DFT results

formula, symmetry, functional, remark, formation energy [eV/atom]
ScInTa2O8, P2, mBEEF, doubtful: it includes the strain energy of another functional's geometry, -3.00
Zr₆C₂NSe₃, "C2/m, #12", DFT-r2SCAN, -, -1.42